DFT results

r2SCAN run on Ti2VSb [Ama2] finished: ΔEf = -0.37 eV per atom